Simulation summary

r2SCAN meta-GGA run on RbTlMgF6 (Imma, orthorhombic) finished: Rb 4p orbital occupancy per atom = 6.0, VBM-referenced center of mass of the occupied Rb 4p partial DOS = -7.44 eV, Tl 6s orbital occupancy per atom = 0.6, VBM-referenced center of mass of the occupied Tl 6s partial DOS = -4.73 eV, Tl 6p orbital occupancy per atom = 0.5, VBM-referenced center of mass of the occupied Tl 6p partial DOS = -2.53 eV
r²SCAN+rVV10 run on C4H15N5O5S (P-1, triclinic) finished: N 2p orbital occupancy per atom = 3.8, VBM-referenced center of mass of the occupied N 2p partial DOS = -5.01 eV, S 3p orbital occupancy per atom = 1.2, VBM-referenced center of mass of the occupied S 3p partial DOS = -5.65 eV